DFT results

K4Re2OCl10 [I4/mmm]; r2SCAN+rVV10; one-dimensional rms displacement of K atoms at 298 K: 0.181 Å; one-dimensional rms displacement of Re atoms at 298 K: 0.111 Å; one-dimensional rms displacement of O atoms at 298 K: 0.122 Å; one-dimensional rms displacement of Cl atoms at 298 K: 0.152 Å
Bi2FeSnO6 [P2_1/c]; r2SCAN+U; one-dimensional rms displacement of Bi atoms at 298 K: 0.085 Å; one-dimensional rms displacement of Fe atoms at 298 K: 0.081 Å; one-dimensional rms displacement of Sn atoms at 298 K: 0.064 Å; one-dimensional rms displacement of O atoms at 298 K: 0.093 Å
In4As3P [P-43m]; r2SCAN+rVV10; one-dimensional rms displacement of In atoms at 298 K: 0.109 Å; one-dimensional rms displacement of As atoms at 298 K: 0.101 Å; one-dimensional rms displacement of P atoms at 298 K: 0.099 Å
Ca6Al7O16 [I-43d]; DFT-r2SCAN; one-dimensional rms displacement of Ca atoms at 298 K: 0.083 Å; one-dimensional rms displacement of Al atoms at 298 K: 0.067 Å; one-dimensional rms displacement of O atoms at 298 K: 0.086 Å
NaYSiS4 [P2_1]; DFT-r2SCAN; one-dimensional rms displacement of Na atoms at 298 K: 0.208 Å; one-dimensional rms displacement of Y atoms at 298 K: 0.106 Å; one-dimensional rms displacement of Si atoms at 298 K: 0.103 Å; one-dimensional rms displacement of S atoms at 298 K: 0.117 Å
SrMgO2 [Pnma]; DFT-r2SCAN; one-dimensional rms displacement of Sr atoms at 298 K: 0.077 Å; one-dimensional rms displacement of Mg atoms at 298 K: 0.075 Å; one-dimensional rms displacement of O atoms at 298 K: 0.085 Å
SrLaCuS3 [Pnma]; DFT-r2SCAN; one-dimensional rms displacement of Sr atoms at 298 K: 0.095 Å; one-dimensional rms displacement of La atoms at 298 K: 0.083 Å; one-dimensional rms displacement of Cu atoms at 298 K: 0.112 Å; one-dimensional rms displacement of S atoms at 298 K: 0.089 Å
Cs2Sr2BiSb [P4mm]; r2SCAN+rVV10; one-dimensional rms displacement of Cs atoms at 298 K: 0.210 Å; one-dimensional rms displacement of Sr atoms at 298 K: 0.138 Å; one-dimensional rms displacement of Bi atoms at 298 K: 0.141 Å; one-dimensional rms displacement of Sb atoms at 298 K: 0.139 Å
MgSbF6 [R-3]; DFT-r2SCAN; one-dimensional rms displacement of Mg atoms at 298 K: 0.095 Å; one-dimensional rms displacement of Sb atoms at 298 K: 0.090 Å; one-dimensional rms displacement of F atoms at 298 K: 0.137 Å
Ca2PtScO6 [P2_1/c]; DFT-r2SCAN; one-dimensional rms displacement of Ca atoms at 298 K: 0.084 Å; one-dimensional rms displacement of Pt atoms at 298 K: 0.050 Å; one-dimensional rms displacement of Sc atoms at 298 K: 0.064 Å; one-dimensional rms displacement of O atoms at 298 K: 0.082 Å
Cs2Zn3S4 [Ibam]; r2SCAN+rVV10; one-dimensional rms displacement of Cs atoms at 298 K: 0.133 Å; one-dimensional rms displacement of Zn atoms at 298 K: 0.112 Å; one-dimensional rms displacement of S atoms at 298 K: 0.107 Å
IrSbSe4 [C2/m]; r2SCAN+rVV10; one-dimensional rms displacement of Ir atoms at 298 K: 0.074 Å; one-dimensional rms displacement of Sb atoms at 298 K: 0.088 Å; one-dimensional rms displacement of Se atoms at 298 K: 0.087 Å
LaBiSnO6 [P-31c]; DFT-r2SCAN; one-dimensional rms displacement of La atoms at 298 K: 0.082 Å; one-dimensional rms displacement of Bi atoms at 298 K: 0.068 Å; one-dimensional rms displacement of Sn atoms at 298 K: 0.070 Å; one-dimensional rms displacement of O atoms at 298 K: 0.092 Å
Ba2CdB6O12 [R-3]; DFT-r2SCAN; one-dimensional rms displacement of Ba atoms at 298 K: 0.098 Å; one-dimensional rms displacement of Cd atoms at 298 K: 0.093 Å; one-dimensional rms displacement of B atoms at 298 K: 0.097 Å; one-dimensional rms displacement of O atoms at 298 K: 0.114 Å
LuNiAl2 [Cmcm]; DFT-r2SCAN; one-dimensional rms displacement of Lu atoms at 298 K: 0.075 Å; one-dimensional rms displacement of Ni atoms at 298 K: 0.072 Å; one-dimensional rms displacement of Al atoms at 298 K: 0.078 Å
GaVO3 [Cmcm]; r2SCAN+U; one-dimensional rms displacement of Ga atoms at 298 K: 0.063 Å; one-dimensional rms displacement of V atoms at 298 K: 0.056 Å; one-dimensional rms displacement of O atoms at 298 K: 0.069 Å
Ba2Zr3S8 [C2/m]; r2SCAN+rVV10; one-dimensional rms displacement of Ba atoms at 298 K: 0.118 Å; one-dimensional rms displacement of Zr atoms at 298 K: 0.109 Å; one-dimensional rms displacement of S atoms at 298 K: 0.117 Å
Ag2HfF6 [P-62m]; DFT-r2SCAN; one-dimensional rms displacement of Ag atoms at 298 K: 0.127 Å; one-dimensional rms displacement of Hf atoms at 298 K: 0.082 Å; one-dimensional rms displacement of F atoms at 298 K: 0.116 Å
SrIrGe3 [I4mm]; DFT-r2SCAN; one-dimensional rms displacement of Sr atoms at 298 K: 0.091 Å; one-dimensional rms displacement of Ir atoms at 298 K: 0.071 Å; one-dimensional rms displacement of Ge atoms at 298 K: 0.089 Å
Sc3SiSe2 [C2/c]; DFT-r2SCAN; one-dimensional rms displacement of Sc atoms at 298 K: 0.085 Å; one-dimensional rms displacement of Si atoms at 298 K: 0.077 Å; one-dimensional rms displacement of Se atoms at 298 K: 0.078 Å
WN2 [Fd-3m]; DFT-r2SCAN; one-dimensional rms displacement of W atoms at 298 K: 0.086 Å; one-dimensional rms displacement of N atoms at 298 K: 0.142 Å
Rb4PbBr6 [R-3c]; r2SCAN+rVV10; one-dimensional rms displacement of Rb atoms at 298 K: 0.179 Å; one-dimensional rms displacement of Pb atoms at 298 K: 0.138 Å; one-dimensional rms displacement of Br atoms at 298 K: 0.172 Å
wurtzite GeSi; DFT-r2SCAN; one-dimensional rms displacement of Ge atoms at 298 K: 0.078 Å; one-dimensional rms displacement of Si atoms at 298 K: 0.079 Å
K6MgO4 [P63mc]; DFT-r2SCAN; one-dimensional rms displacement of K atoms at 298 K: 0.128 Å; one-dimensional rms displacement of Mg atoms at 298 K: 0.093 Å; one-dimensional rms displacement of O atoms at 298 K: 0.113 Å
CaAlB3O7 [Cmme]; DFT-r2SCAN; one-dimensional rms displacement of Ca atoms at 298 K: 0.089 Å; one-dimensional rms displacement of Al atoms at 298 K: 0.056 Å; one-dimensional rms displacement of B atoms at 298 K: 0.058 Å; one-dimensional rms displacement of O atoms at 298 K: 0.062 Å
C15 TaCo2 [Fd-3m]; DFT-r2SCAN; one-dimensional rms displacement of Ta atoms at 298 K: 0.071 Å; one-dimensional rms displacement of Co atoms at 298 K: 0.061 Å
KPuO2(CO3) [P63/mmc]; DFT-r2SCAN; one-dimensional rms displacement of K atoms at 298 K: 0.140 Å; one-dimensional rms displacement of Pu atoms at 298 K: 0.083 Å; one-dimensional rms displacement of C atoms at 298 K: 0.100 Å; one-dimensional rms displacement of O atoms at 298 K: 0.118 Å
Ba2SrFe2O6 [I4/mmm]; r2SCAN+U; one-dimensional rms displacement of Ba atoms at 298 K: 0.076 Å; one-dimensional rms displacement of Sr atoms at 298 K: 0.074 Å; one-dimensional rms displacement of Fe atoms at 298 K: 0.068 Å; one-dimensional rms displacement of O atoms at 298 K: 0.086 Å
TiW [Cmmm]; DFT-r2SCAN; one-dimensional rms displacement of Ti atoms at 298 K: 0.076 Å; one-dimensional rms displacement of W atoms at 298 K: 0.063 Å
BaCu8P4 [I4/m]; DFT-r2SCAN; one-dimensional rms displacement of Ba atoms at 298 K: 0.110 Å; one-dimensional rms displacement of Cu atoms at 298 K: 0.108 Å; one-dimensional rms displacement of P atoms at 298 K: 0.083 Å
Sr6Se5S [C2/m]; r2SCAN+rVV10; one-dimensional rms displacement of Sr atoms at 298 K: 0.096 Å; one-dimensional rms displacement of Se atoms at 298 K: 0.095 Å; one-dimensional rms displacement of S atoms at 298 K: 0.098 Å
Li2CrF6 [P2_1/c]; r2SCAN+U; one-dimensional rms displacement of Li atoms at 298 K: 0.127 Å; one-dimensional rms displacement of Cr atoms at 298 K: 0.079 Å; one-dimensional rms displacement of F atoms at 298 K: 0.108 Å